First-principles data

| Crystal | Symmetry | System | Functional | Remark | Mean density of states in a window of roughly ±0.2 eV centred on E$_F$ [states/eV per atom] |
|---|---|---|---|---|---|
| InSn3 | I4/mmm | (100) surface, 7.0 Å film | GGA-PBEsol | doubtful | 0.675 |